Simulation summary

Co2NiPdN in P4/mmm | DFT-r2SCAN | electrons per atom (filled shells, N 2p) 4.4 | band centre from the Fermi level (filled shells, N 2p) -6.76 eV
rhombohedral BaPtAuIn in R3m | DFT-r2SCAN | electrons per atom (filled shells, In 5s) 1.4 | band centre from the Fermi level (filled shells, In 5s) -6.07 eV | electrons per atom (filled shells, In 5p) 2.4 | band centre from the Fermi level (filled shells, In 5p) -3.19 eV
tetragonal Y5In4Al in P4/mmm | DFT-r2SCAN | electrons per atom (filled shells, Y 4d) 2.1 | band centre from the Fermi level (filled shells, Y 4d) -2.07 eV | electrons per atom (filled shells, In 5s) 1.2 | band centre from the Fermi level (filled shells, In 5s) -5.97 eV | electrons per atom (filled shells, In 5p) 2.2 | band centre from the Fermi level (filled shells, In 5p) -2.29 eV
trigonal CrTeCl in P3m1 | r²SCAN+rVV10 | electrons per atom (filled shells, Cl 3p) 5.5 | band centre from the valence band top (filled shells, Cl 3p) -4.74 eV
rhombohedral Ra2EuB6O12 in R-3 | DFT-r2SCAN | electrons per atom (filled shells, O 2p) 4.4 | band centre from the Fermi level (filled shells, O 2p) -7.30 eV
triclinic Cu13Ga2 in P-1 | DFT-r2SCAN | electrons per atom (filled shells, Cu 3d) 9.8 | band centre from the Fermi level (filled shells, Cu 3d) -3.19 eV | electrons per atom (filled shells, Ga 4s) 1.3 | band centre from the Fermi level (filled shells, Ga 4s) -7.30 eV | electrons per atom (filled shells, Ga 4p) 2.9 | band centre from the Fermi level (filled shells, Ga 4p) -4.25 eV
tetragonal Ca8Bi5At in I-4 | r²SCAN+rVV10 | electrons per atom (filled shells, Bi 6s) 1.8 | band centre from the valence band top (filled shells, Bi 6s) -10.20 eV | electrons per atom (filled shells, Bi 6p) 4.9 | band centre from the valence band top (filled shells, Bi 6p) -1.62 eV | electrons per atom (filled shells, At 6p) 5.6 | band centre from the valence band top (filled shells, At 6p) -4.68 eV
monoclinic MnB2S4O16 in P21/c | r²SCAN+U | electrons per atom (filled shells, Mn 3d) 5.1 | band centre from the valence band top (filled shells, Mn 3d) -1.69 eV | electrons per atom (filled shells, B 2p) 1.1 | band centre from the valence band top (filled shells, B 2p) -8.41 eV | electrons per atom (filled shells, S 3p) 1.3 | band centre from the valence band top (filled shells, S 3p) -7.22 eV
orthorhombic CaRhSi2 in Pnma | DFT-r2SCAN | electrons per atom (filled shells, Rh 4d) 8.5 | band centre from the Fermi level (filled shells, Rh 4d) -2.91 eV | electrons per atom (filled shells, Si 3p) 3.1 | band centre from the Fermi level (filled shells, Si 3p) -3.32 eV
orthorhombic Ca2Ga in Pnma | DFT-r2SCAN | electrons per atom (filled shells, Ga 4s) 1.7 | band centre from the Fermi level (filled shells, Ga 4s) -5.69 eV | electrons per atom (filled shells, Ga 4p) 3.5 | band centre from the Fermi level (filled shells, Ga 4p) -0.96 eV
monoclinic La3PtGe3 in C2/m | DFT-r2SCAN | electrons per atom (filled shells, La 5d) 2.1 | band centre from the Fermi level (filled shells, La 5d) -2.26 eV | electrons per atom (filled shells, La 4f) 0.2 | band centre from the Fermi level (filled shells, La 4f) -1.79 eV | electrons per atom (filled shells, Pt 5d) 8.9 | band centre from the Fermi level (filled shells, Pt 5d) -3.55 eV
monoclinic GaCrO3 in C2/c | r²SCAN+U | electrons per atom (filled shells, Ga 4s) 0.5 | band centre from the valence band top (filled shells, Ga 4s) -6.55 eV | electrons per atom (filled shells, Ga 4p) 0.7 | band centre from the valence band top (filled shells, Ga 4p) -4.51 eV | electrons per atom (filled shells, Cr 3d) 4.1 | band centre from the valence band top (filled shells, Cr 3d) -2.19 eV
zeta′-Au5Sn | DFT-r2SCAN | electrons per atom (filled shells, Au 5d) 9.7 | band centre from the Fermi level (filled shells, Au 5d) -4.52 eV | electrons per atom (filled shells, Sn 5s) 1.7 | band centre from the Fermi level (filled shells, Sn 5s) -7.37 eV | electrons per atom (filled shells, Sn 5p) 2.8 | band centre from the Fermi level (filled shells, Sn 5p) -4.44 eV
triclinic CuMnTe3 in P-1 | DFT-r2SCAN | electrons per atom (filled shells, Cu 3d) 9.7 | band centre from the Fermi level (filled shells, Cu 3d) -2.85 eV | electrons per atom (filled shells, Mn 3d) 5.5 | band centre from the Fermi level (filled shells, Mn 3d) -3.30 eV | electrons per atom (filled shells, Te 5s) 1.9 | band centre from the Fermi level (filled shells, Te 5s) -11.36 eV
RaSc2F8 in C2/m | DFT-r2SCAN | electrons per atom (filled shells, Sc 3d) 1.0 | band centre from the valence band top (filled shells, Sc 3d) -2.60 eV | electrons per atom (filled shells, F 2p) 5.7 | band centre from the valence band top (filled shells, F 2p) -1.82 eV
tetragonal Sr2PtZn4Ge3 in P-4m2 | DFT-r2SCAN | electrons per atom (filled shells, Pt 5d) 9.4 | band centre from the Fermi level (filled shells, Pt 5d) -3.06 eV | electrons per atom (filled shells, Zn 3d) 10 | band centre from the Fermi level (filled shells, Zn 3d) -7.64 eV | electrons per atom (filled shells, Ge 4s) 1.7 | band centre from the Fermi level (filled shells, Ge 4s) -8.71 eV